{"compound": "NiSbTe", "space_group": "#156", "method": "optB88-vdW", "unit-cell volume (3 atoms) [Å³]": 71.15}
{"compound": "SiIn", "space_group": "#225", "method": "PET-MAD-S 1.6 (machine-learned potential)", "unit-cell volume (Z = 4) [Å³]": 175.7}